{"formula": "tetragonal TaZr2C3", "sg": "No. 129", "xc": "PET-OMat-S (machine-learned potential)", "volume of the conventional unit cell [Å³]": 148.7, "number of atoms in the cell": 12}
{"formula": "orthorhombic Ag2InGa2Sn3", "sg": "No. 21", "xc": "DFT-r2SCAN", "cell volume V (Z = 2) [Å³]": 355.5}
{"formula": "triclinic In2SiSe5", "sg": "No. 2", "xc": "r²SCAN+rVV10", "unit-cell volume [Å³]": 805.4, "number of formula units Z": 4}
{"formula": "1T-zirconium disulphide", "xc": "DFT-r2SCAN", "volume of the conventional unit cell [Å³]": 71.94, "number of formula units Z": 1, "volume per atom [Å³]": 23.98}
{"formula": "monoclinic MgZnTe2", "sg": "No. 8", "xc": "DFT (LDA)", "volume of the conventional unit cell [Å³]": 240.4, "number of formula units Z": 2}
{"formula": "rhombohedral ScGaGeO", "sg": "No. 166", "xc": "DFT-PBEsol", "volume of the conventional unit cell (hexagonal axes, Z = 6) [Å³]": 389.0, "volume per atom [Å³]": 16.21}
{"formula": "CsRb2Ir3S6", "sg": "Cm", "xc": "DFT-r2SCAN", "volume of the conventional unit cell (Z = 2) [Å³]": 520.7, "volume per atom [Å³]": 21.70}
{"formula": "Ge2Sb2Te5", "sg": "Cm", "xc": "DFT-PBEsol", "remark": "doubtful: the k-mesh, or the interpolation on it, may be too coarse", "conventional cell volume [Å³]": 544.7, "number of formula units Z": 2}
{"formula": "rhombohedral ordered MgGe0.5Si0.5O3", "sg": "No. 146", "xc": "MACE-MPA-0 (machine-learned potential)", "unit-cell volume (hexagonal axes, 30 atoms) [Å³]": 286.5}
{"formula": "Nb5Fe", "sg": "Cmmm", "xc": "MACE-MPA-0 (machine-learned potential)", "cell volume (12 atoms) [Å³]": 204.6, "volume per atom [Å³]": 17.05}
{"formula": "rhombohedral Li4HgN2", "sg": "No. 166", "xc": "TM", "unit-cell volume (hexagonal axes) [Å³]": 227.6, "number of atoms in the cell": 21}
{"formula": "chalcopyrite AISe", "sg": "No. 122", "xc": "WC", "unit-cell volume (Z = 4) [Å³]": 447.8}
{"formula": "half-Heusler LiAlSi", "xc": "DFT-PBEsol", "cell volume (Z = 4) [Å³]": 205.3}
{"formula": "orthorhombic TiFe2B4", "sg": "No. 71", "xc": "DFT-r2SCAN", "volume of the unit cell (14 atoms) [Å³]": 116.6}
{"formula": "LaBiTa2O8", "sg": "C2", "xc": "r²SCAN+rVV10", "volume of the unit cell (24 atoms) [Å³]": 320.4}
{"formula": "tetragonal YInP2O8", "sg": "No. 119", "xc": "DFT (LDA)", "cell volume V [Å³]": 267.2, "number of formula units Z": 2}
{"formula": "orthorhombic magnesium tetraboride", "sg": "No. 62", "xc": "PET-OMat-S (machine-learned potential)", "unit cell volume [Å³]": 179.6, "number of formula units Z": 4}
{"formula": "orthorhombic Pd2SnBi2", "sg": "No. 62", "xc": "r²SCAN+rVV10", "unit-cell volume (20 atoms) [Å³]": 465.8}
{"formula": "orthorhombic Ta6ZrC7", "sg": "No. 71", "xc": "DFT-PBEsol", "unit cell volume (Z = 2) [Å³]": 312.3, "volume per atom [Å³]": 11.15}
{"formula": "rhombohedral lead silicofluoride", "sg": "No. 166", "xc": "DFT-PBE", "conventional cell volume (hexagonal axes) [Å³]": 307.2, "number of atoms in the cell": 24, "volume per atom [Å³]": 12.80}
{"formula": "rhombohedral Tl2MgO2", "sg": "No. 166", "xc": "rev-vdW-DF2", "unit cell volume (hexagonal axes) [Å³]": 257.4, "number of atoms in the cell": 15}
{"formula": "tetragonal CoNi7Pt13Cu4Au3", "sg": "No. 99", "xc": "DFT-r2SCAN", "cell volume (Z = 1) [Å³]": 386.4}
{"formula": "orthorhombic HfZr5GaSb2", "sg": "No. 38", "xc": "BEEF-vdW", "unit cell volume (Z = 2) [Å³]": 396.2, "volume per atom [Å³]": 22.01}
{"formula": "orthorhombic CsEuZnO3", "sg": "No. 63", "xc": "DFT-r2SCAN", "volume of the unit cell [Å³]": 451.0, "number of atoms in the cell": 24}